Computed values

According to r²SCAN+rVV10, CdCeRbSe3 (Cmcm) has an energy above hull of 8 meV/atom, a cohesive energy of 4.01 eV/atom and a density of 5.11 g/cm³.
At the DFT (r2SCAN) level, Al5La2Ni5 (Pm) shows a mean Bader charge (La) of 1.36 e, a mean Bader charge (Ni) of -1.58 e and a mean Bader charge (Al) of 1.03 e.
At the DFT (r2SCAN) level, Hf2TaBi (P4/mmm) shows a states at the Fermi level per eV per atom of its element (Hf 5d) of 0.68, a states at the Fermi level per eV per atom of its element (Ta 5d) of 0.67, a states at the Fermi level per eV per atom of its element (Bi 6s) of 0.066 and a states at the Fermi level per eV per atom of its element (Bi 6p) of 0.11.
At the DFT (r2SCAN) level, Fe5Pd (Cmmm) shows a formation energy of -0.02 eV/atom.
At the DFT (r2SCAN) level, Si 2p core-level photoemission in CSi3 (P-4m2) (reference: silicon, in space group 227) shows a binding energy from the Fermi level of 99.31 eV, a binding energy shift of 0.52 eV, an initial state part of the shift of 0.47 eV and a screening part of the shift of 0.04 eV.
According to DFT (r2SCAN), the (10-11) CaO3Zr surface (R-3c) (half a plane of CaO termination above O, from the bulk band edges) has a surface ionization energy of 6.02 eV.
At the r²SCAN+rVV10 level, C4H6O2N2 (P21/c) shows an elastic constant (C44) of 9.0 GPa, an elastic constant (C55) of 23.4 GPa, an elastic constant (C66) of 7.0 GPa, an elastic constant (C15) of 7.4 GPa, an elastic constant (C25) of -0.4 GPa and an elastic constant (C35) of 25.6 GPa.
At the r²SCAN+rVV10 level, BrI4Tl5 (Immm) shows a calculated band gap of 2.22 eV.